DFT results

Ir4Mg3In5 in P-43m by GGA-PBEsol (remark: without LO-TO splitting) => highest phonon wavenumber at q = 0 (without LO–TO splitting) 252 cm⁻¹
Ti2AuZn in Pmmm by r²SCAN => site-averaged Ti spin moment (incl. induced contributions) 0.99 Bohr magnetons